Calculated properties

1. CrB-type ScSi [Cmcm], Sc 2p3/2 core level: HSE06 hybrid DFT Fermi-level-referenced binding energy (BE) 398.10 eV
2. diiridium phosphide [Fm-3m], P 2p3/2 core level: HSE06 hybrid DFT Fermi-level-referenced binding energy (BE) 130.70 eV
3. Sr2CuMnO3S [P4/nmm], O 1s core level, reference: IrO2, in space group 136: r2SCAN meta-GGA Fermi-level-referenced binding energy (BE) 528.87 eV, core-level shift -1.13 eV, initial-state CLS -1.80 eV, core-level shift due to final-state effects 0.67 eV
4. MgAu5Al [P4/mmm], Au 4f core level, reference: gold, in space group 225: r2SCAN meta-GGA Fermi-level-referenced binding energy (BE) 84.59 eV, core-level shift 0.59 eV, initial-state CLS 0.52 eV, core-level shift due to final-state effects 0.07 eV
5. B1 hafnium nitride, Hf 4f core level, reference: hafnium, in space group 194: r2SCAN meta-GGA Fermi-level-referenced binding energy (BE) 15.07 eV, core-level shift 0.87 eV, initial-state CLS 0.80 eV, core-level shift due to final-state effects 0.07 eV
6. tetragonal BaNi2P4, P 2p3/2 core level: HSE06 hybrid DFT Fermi-level-referenced binding energy (BE) 129.09 eV
7. Nb3B2 [P4/mbm], B 1s core level: HSE06 hybrid DFT Fermi-level-referenced binding energy (BE) 187.18 eV
8. α-V3S, V 2p core level, reference: vanadium, in space group 229: r2SCAN meta-GGA Fermi-level-referenced binding energy (BE) 512.48 eV, core-level shift 0.38 eV, initial-state CLS 0.38 eV, core-level shift due to final-state effects 0.00 eV